Calculated properties

Crystal, Symmetry, Method, Result
CsKRhF₆, "P312, trigonal", r²SCAN, saturation magnetic polarisation Js 0.059 T
Ca9In4, I4/m, r²SCAN, saturation magnetic polarisation Js 0.017 T; spin polarisation at the Fermi level 11 %